Calculated properties

| compound | symmetry | functional | result |
|---|---|---|---|
| Ta3 W1 | Immm | SG4 | unit cell volume (Z = 2) 137.1 Å³ |
| Pb5 S2 Sn1 Te4 | Pm | PBEsol | unit cell volume 363.5 Å³; number of formula units Z 1 |
| Au2 Pt1 | P-3m1 | MACE-MPA-0 (machine-learned potential) | unit cell volume 51.35 Å³; number of formula units Z 1; volume per atom 17.12 Å³ |
| Hf1 N2 Nb1 | I4_1/amd | PBE | unit cell volume 179.7 Å³; number of atoms in the cell 16; volume per atom 11.23 Å³ |
| Ca1 Ge2 Pt2 | P4/nmm | r²SCAN | unit cell volume 187.8 Å³; number of formula units Z 2 |
| DyAuIn | P-62m | PBE | unit cell volume (Z = 3) 208.3 Å³ |
| Eu1 Li1 Sn1 | P6_3mc | PBE+U | unit cell volume 667.2 Å³; number of atoms in the cell 24; volume per atom 27.80 Å³ |
| Cu | Fm-3m | r²SCAN | unit cell volume (4 atoms) 45.90 Å³ |
| InSn3Te4 | P4/mmm | r²SCAN+rVV10 | unit cell volume 249.8 Å³; number of atoms in the cell 8 |
| orthorhombic Sb2Se3 | Pnma | r²SCAN+D3(BJ) | unit cell volume 554.2 Å³; number of formula units Z 4 |
| Si4 Ti3 Zr1 | P2_1/m | r²SCAN | unit cell volume 248.6 Å³; number of formula units Z 2; volume per atom 15.54 Å³ |
| Mg1 S3 Ti1 | R-3 | PBEsol | unit cell volume (hexagonal axes, 30 atoms) 560.8 Å³ |
| Ge2 K1 Li1 | Imm2 | PBEsol | unit cell volume (8 atoms) 281.2 Å³; volume per atom 35.15 Å³ |
| Co1 Lu2 O6 Rh1 | P2_1/c | r²SCAN+U | unit cell volume 210.2 Å³; number of formula units Z 2 |
| ullmannite-type IrBiTe | - | PBEsol | unit cell volume 277.2 Å³; number of formula units Z 4; volume per atom 23.10 Å³ |
| Mg2Cd2BeSe5 | Imm2 | r²SCAN | unit cell volume 503.7 Å³; number of formula units Z 2 |
| Bi1 Ge2 Na2 Sb1 Te6 | Cm | r²SCAN | unit cell volume 734.7 Å³; number of formula units Z 2 |
| AsRuO3 | R3m | PET-MAD-S 1.6 (machine-learned potential) | unit cell volume (hexagonal axes, 15 atoms) 200.3 Å³ |
| Ba3Al3Si2Ge | R32 | r²SCAN | unit cell volume (hexagonal axes, Z = 3) 756.2 Å³ |
| Ca1 F4 Sr1 | R-3m | SevenNet-0+D3(BJ) (machine-learned potential) | unit cell volume (hexagonal axes) 271.4 Å³; number of formula units Z 3 |
| Ag1 Ga2 Te4 | P-42m | r²SCAN+rVV10 | unit cell volume 216.2 Å³; number of formula units Z 1 |
| As2 Ga3 In1 P2 | Cm | r²SCAN | unit cell volume 364.5 Å³; number of formula units Z 2 |
| KSrOsO4 | P4/nmm | r²SCAN | unit cell volume (14 atoms) 198.2 Å³ |
| RuIrCo | P3m1 | LDA | unit cell volume (3 atoms) 37.51 Å³; volume per atom 12.50 Å³ |